Simulation summary

We ran r²SCAN+rVV10 on Co1 Ni2 P1 Zr1 in Pmmn and found that its conventional cell volume (80 atoms) is 1037 Å³.